DFT results

We ran r²SCAN+rVV10 on CsHg2VCl8 [P-1, No. 2] and found that its Neel temperature is 3.7 K, its mean field temperature is 21 K, its Curie Weiss temperature is -20 K, its magnon bandwidth is 5.7 meV and its fastest magnon speed is 5.1 km/s.

When Mg2CdHgZnSe5 [Cm, No. 8] is calculated with SevenNet-l3i5 (machine-learned potential), the energy of formation is -0.79 eV/atom.

When interstitial Br (Br_i) diffusion in CdTe (q = -1) is calculated with r2SCAN (remark: this method missed its lab check), the migration barrier (in all three dimensions) is 0.73 eV.

When the RbAuS2 (100) surface [Cmcm, No. 63] (8.5 Å film) is calculated with HSE06, the surface energy is 0.17 J/m2.

When Sc5Ru4Cd [P4/mmm, No. 123] is calculated with r2SCAN, the states at the Fermi level is 0.57 per eV per atom.

We ran r2SCAN on Ba2Ca2OSe2F2 [I4/mmm, No. 139] and found that its hole mass (in the ab plane) is 3.1 m_e and its hole mass (along c) is 4.1 m_e.

When MgZn3SeTe3 [P3m1] is calculated with r2SCAN, the mean electron mass is 0.16 m_e.

When CuHg(SeO3)2 [P2_1/c, No. 14] (on the r2SCAN structure) is calculated with HSE06, the calculated band gap is 3.86 eV.

We ran r2SCAN on Rb2NaAsBr2Cl4 [I4/mmm, No. 139] (on the lattice of Cs2NaAsBr2Cl4) and found that its lowest optical phonon at the zone centre (negative if imaginary) is -41.82 cm⁻¹, its mean electronic relative permittivity is 3.144, its long-wavelength refractive index (mean over directions) is 1.773 and its birefringence (extraordinary less ordinary index) is 0.083.

We ran r²SCAN+rVV10 on Li2SeCl6 [R-3, No. 148] and found that its highest NQR line (Cl) is 20.4 MHz.

We ran r2SCAN on NaCaVO4 [Cmcm, No. 63] and found that its calculated least direct gap is 4.10 eV.

When TaCu [P-6m2, No. 187] is calculated with EAM (force field), the lowest optical phonon at the zone centre (negative if imaginary) is 74.52 cm⁻¹.

When Nb2VN3 [R32, No. 155] (+2.4% uniaxial strain along [1-100], other dimensions held) is calculated with MS2, the density of states within about 0.2 eV of the Fermi level is 0.101 states/eV per atom.

We ran r²SCAN+rVV10 on PuICl2 [Cmcm, No. 63] and found that its energy above hull is 12 meV/atom, its cohesive energy is 4.08 eV/atom, its density is 6.75 g/cm³ and its formation energy with spin-orbit coupling is -2.093 eV/atom.

We ran r²SCAN+rVV10 on InTiS2 [P3m1, No. 156] and found that its permittivity at 633 nm (ε1) is -2.0 and its permittivity at 633 nm (ε2) is 12.

When Pb3Sn2SeTe4 [R-3m, No. 166] (+0.8% biaxial strain in the (11-20) plane) is calculated with r2SCAN, the lowest optical phonon at the zone centre (negative if imaginary) is -36.02 cm⁻¹.

We ran r2SCAN on Ce2CuPuS5 [Cmc2_1, No. 36] and found that its largest spin moment within a sphere is 4.68 μB.

When TiWMoIr [F-43m, No. 216] is calculated with PBEsol, the energy of formation is -0.32 eV/atom.

We ran PET-OMat-S (machine-learned potential) on CoRuZrSi2 [F222, No. 22] and found that its bulk modulus is 178 GPa.

We ran r²SCAN+U on Na2FeIrO6 [Cm, No. 8] and found that its shear modulus is 63.9 GPa, its Young's modulus is 166 GPa, its Poisson ratio is 0.30, its density is 5.92 g/cm³, its hydrostatic bulk modulus is 135 GPa and its universal anisotropy index is 0.42.

When Mo2Pt2Se5Te3 [Pm] (on the lattice of Hf2Pt2Se5Te3) is calculated with HSE06, the largest spin moment on one atom is 1.337 μB.

When W2TiMoTe8 [P3m1, No. 156] is calculated with r²SCAN+rVV10, the density of states within about 0.4 eV of the Fermi level is 0.229 states/eV per atom.

When Sr2HoMoO6 [P21/c] is calculated with r²SCAN+U shifted to the HSE06 gap, the refractive index at 589 nm (nearly perpendicular to the ab plane) is 1.45, the refractive index at 589 nm (at 9° from a) is 1.80 and the refractive index at 589 nm (along b) is 1.89.

We ran r²SCAN with spin–orbit coupling on conduction-band electrons in SrO2 [Pnma, No. 62] and found that its Seebeck coefficient at 600 K (doping 1e+18 per cm³) is -664 μV/K, its Seebeck coefficient at 600 K (doping 1e+19 per cm³) is -466 μV/K, its Seebeck coefficient at 600 K (doping 1e+20 per cm³) is -273 μV/K and its Seebeck coefficient at 600 K (doping 1e+21 per cm³) is -104 μV/K.

We ran r2SCAN on La2WCrC3 [Cm, No. 8] and found that its largest spin moment within a sphere is 1.62 μB.

When C13H8ClF2NO [P-1] is calculated with r²SCAN+rVV10, the mean Bader basin volume (C) is 9.8 Å³, the mean Bader basin volume (H) is 5.6 Å³, the mean Bader basin volume (O) is 16.5 Å³, the mean Bader basin volume (N) is 13.6 Å³, the mean Bader basin volume (Cl) is 28.9 Å³ and the mean Bader basin volume (F) is 16.2 Å³.

We ran r2SCAN on BaCu3V2O8(OH)2 [C2/m, No. 12] (remark: has imaginary modes; without LO-TO splitting) and found that its top optical phonon is 2733 cm-1.

When HfZr2Mn8Al [P3m1, No. 156] is calculated with r2SCAN, the resistivity times mean free path along worst axis is 64.1 ×10⁻¹⁶ Ω m².

When KUTaO6 [Imma, No. 74] is calculated with HSE06, the calculated band gap is 3.60 eV.

When the Mg4MnO5 (201) surface [C2/m, No. 12] (outermost layer a half-occupied layer of O, subsurface Mg and O) is calculated with r²SCAN+U, the empty surface states below conduction bottom is 1.22 eV and the tensile surface stress averaged over directions is 1.9 N/m.

We ran HSE06 on SnP2O7 [P21/c] and found that its calculated band gap is 6.25 eV.

We ran r2SCAN on Y2IrCu2 [C2/m, No. 12] and found that its resistivity times mean free path along worst axis is 29.2 ×10⁻¹⁶ Ω m².